Computed values

1. tetragonal DyIr2Si2 [#139]: r2SCAN superconducting critical temperature Tc at μ* = 0.10 without 4f magnetic moments 0.33 K, superconducting critical temperature Tc at μ* = 0.16 without 4f magnetic moments 0.00 K